First-principles data

r²SCAN+rVV10 gives Ba₄As₂S (space group I4̄2d) (at 600 K) a κL ∥ a (within one 100 nm grain) of 0.54 W m⁻¹ K⁻¹, a κL ∥ b (within one 100 nm grain) of 0.54 W m⁻¹ K⁻¹ and a κL ∥ c (within one 100 nm grain) of 0.57 W m⁻¹ K⁻¹. r²SCAN+rVV10 predicts that C₁₆H₁₂CdCl₂N₄O₂ (space group C2/c) has a dE_g/dP of -87.0 meV/GPa, a computed dE_g/d ln V of 1.18 eV, a computed volume deformation potential of the minimum direct band gap of 1.55 eV and an incompressibility K of 13.5 GPa. HSE06 predicts that AgVTeO6 (space group P-31c) has a computed band gap of 1.10 eV. r²SCAN+rVV10 predicts that La₆Ge₂NS (space group P2₁/c) has a mean atoms-in-molecules (AIM) charge on La of 1.20 e, a mean atoms-in-molecules (AIM) charge on Ge of -1.95 e, a mean atoms-in-molecules (AIM) charge on N of -1.83 e and a mean atoms-in-molecules (AIM) charge on S of -1.49 e.